Calculated properties

Calculations on NbCr4Al [F-43m] with r2SCAN meta-GGA yield a bulk modulus B0 of 223 GPa.

With r2SCAN meta-GGA, we obtain for Mg₂AgGa₂Al₂ [C2/m, No. 12] a bulk modulus B0 of 57 GPa.

With r2SCAN+rVV10 shifted to the HSE06 gap, we obtain for Rb2Co3Se4 [Fmmm] a refractive index along the a axis at 589 nm of 3.17, a b-axis refractive index at 589 nm of 3.16 and an index of refraction for c-polarized light (589 nm) of 2.69.

Calculations on HfAgAu₂ [Fm-3m, No. 225] with r2SCAN meta-GGA yield an average QTAIM charge of Hf of 1.91 e, an average QTAIM charge of Ag of -0.02 e and an average QTAIM charge of Au of -0.94 e.

With r2SCAN meta-GGA, we obtain for La₂NiSi₂ [C2/m, No. 12] an average Bader volume of La of 23.1 Å3, an average Bader volume of Ni of 18.2 Å3 and an average Bader volume of Si of 23.9 Å3.

With r2SCAN meta-GGA, we obtain for DyFe₅B₂ [Immm, No. 71] (remark: 4f moments left out) a magnetization M of 1.3 Bohr magnetons per atom.

With r2SCAN meta-GGA, we obtain for MgHfGa [P6₃/mmc, No. 194] a calculated band gap in the presence of spin-orbit coupling of 0.00 eV.

With r2SCAN meta-GGA, we obtain for Nb₆PdPt [I4/mmm, No. 139] an ε2^inter(0.5 eV) of 102, an ε2^inter(0.75 eV) of 64, an ε2^inter(1 eV) of 59, an ε2^inter(1.25 eV) of 48, an ε2^inter(1.5 eV) of 47 and an ε2^inter(2 eV) of 33.

Calculations on Na₂PbBiBr₈ [P2/m, No. 10] with r2SCAN+rVV10 yield a DOS(EF) (with SOC) of 0.29 per eV per atom.

Calculations on the P 2p3/2 core level of Ba₃P₄ [Fdd2, No. 43] with HSE06 hybrid DFT yield a core-electron binding energy (CEBE) measured from the VB top of 128.07 eV.

Calculations on InP covered by a-Ti₀.₉Mg₀.₁O₁.₉ with dielectric-dependent PBE0 (remark: a learned potential made the glass; this method failed its lab check) yield a calculated insulator band gap of 4.649 eV.

With r2SCAN meta-GGA, we obtain for Ca₃CuIn₃Si₂ [P-62m, No. 189] a single-crystal elastic constant C11 of 110 GPa, a single-crystal elastic constant C12 of 35.1 GPa, a single-crystal elastic constant C13 of 31.3 GPa, a single-crystal elastic constant C33 of 113 GPa and a single-crystal elastic constant C44 of 49.6 GPa.

With DFT (PBEsol), we obtain for TiRhCoGe [R3m] (+1.6% biaxial strain in the (0001) plane) a lattice parameter along the a axis of 4.274 Å, a cell length c of 10.13 Å, a ρ_calc of 8.771 g/cm^3, a mean nearest-neighbour (NN) spacing of 2.518 Å, a shortest Co nearest-neighbour distance of 2.493 Å and a longest Co–neighbour distance in the first coordination sphere of 2.622 Å.

With r2SCAN meta-GGA, we obtain for Sr2IrIn2 [C2/m] a lightness (L*) of 77, a CIELAB a* of -1, a b* coordinate in CIELAB colour space of 2 and a metric chroma C*ab of 2.

Calculations on a random alloy of Zn0.75Mg0.25V2O4 [I41/a] with HSE06 hybrid DFT yield a calculated Eg of 2.8 eV.

With DFT-LDA, we obtain for O1-NiO₂ [P-3m1, No. 164] (remark: doubtful: it relaxed to a cell whose proportions differ from the given one's by over 8%; without LO-TO splitting) a highest phonon wavenumber at q = 0 (without LO–TO splitting) of 660 cm^-1.

Calculations on AgAlSeS [I2₁2₁2₁, No. 24] with r2SCAN+rVV10 yield a magnetization M of 0.0 Bohr magnetons per atom.

Calculations on PbHg2SnS4 [Pmmm] with PET-MAD-S 1.6 (machine-learned potential) yield a min. optical phonon freq. at Γ (imag. as negative) of -87.25 cm^-1.

With r2SCAN+rVV10, we obtain for Fm-3m SrO(100) on P42/nmc HfO2(101), fit 4 a W_sep of 0.938 J/m2, a shortest interatomic distance across the interface of 1.93 Å and an interfacial dipole of -1.43 eV.

Calculations on Bi₂NiMnO₆ [P2₁/c, No. 14] with r2SCAN meta-GGA yield an average volume per atom of 12 A^3/atom.

Calculations on InSbP2O8 [C2/m] with DFT (PBEsol) yield an electron band mass of 0.57 m₀.

Calculations on a missing cadmium atom in CdGaSbSe [R3m, No. 160] with HSE06 hybrid DFT (remark: further charges may be stable) yield a charge-state transition level (-/2-) referenced to the VBM of 0.36 eV and a charge-state transition level (-/2-) under the CBM of 0.60 eV.

Calculations on Ti₂FeIr₂PdAl₂ [P-4m2, No. 115] with MACE-MPA-0 (machine-learned potential) (remark: without LO-TO splitting) yield a highest phonon wavenumber at q = 0 (without LO–TO splitting) of 303 cm^-1.

With r2SCAN+rVV10 with HSE06 band edges, we obtain for Ti(0001)/single-layer BiOBr (remark: the sheet didn't stay whole; this method failed a lab check: a barrier's change between two contacts, against spectra) a ΦBp of 2.91 eV.